Calculated properties

## TlCuTiSe₃ [P2₁/m]
AMSET (on r²SCAN's bands) results
μ_n (photodiode): 7.4 cm² V⁻¹ s⁻¹
mobility μ_p of holes in the photodiode material: 16.4 cm² V⁻¹ s⁻¹